Sr2NH2(NH2) [#44] was studied in DFT-r2SCAN, where its cell volume equals 233.6 Å³, its number of atoms in the cell equals 16 and its volume per atom equals 14.60 Å³.